Calculated properties

compound & space group & method & cell volume V [Å³] & number of formula units Z \\
\hline
tetragonal Pd2SI2 & No. 141 & r2SCAN & 611.2 & 4 \\